At the r2SCAN+rVV10 level, SrMgTe2 (P-3m1) shows an E$_b$ (hydrogenic donor) of 44.8 meV, an orbit radius of a donor electron in the hydrogenic model of 11.0 Å and a static dielectric constant for point-charge screening of 14.1.

According to r2SCAN+rVV10, Mg$_5$SeS$_4$ (No. 166) has an E$_b$ (hydrogenic donor) of 28.1 meV, an orbit radius of a donor electron in the hydrogenic model of 17.4 Å and a static dielectric constant for point-charge screening of 14.5.

According to LDA, InCa$_2$PN$_4$ (No. 31) has an E$_b$ (hydrogenic donor) of 38.7 meV, an orbit radius of a donor electron in the hydrogenic model of 16.4 Å and a static dielectric constant for point-charge screening of 11.2.

At the r²SCAN level, ZnMg$_2$As$_2$ (No. 156) shows an E$_b$ (hydrogenic donor) of 5.1 meV, an orbit radius of a donor electron in the hydrogenic model of 52.8 Å and a static dielectric constant for point-charge screening of 26.3.